r2SCAN with HSE06 band edges predicts that Sb on Ge's site in AgGeSbO5 (C2/c) (remark: further charges may be stable) has a (1+/1−) thermodynamic transition level above the valence band edge of 1.95 eV.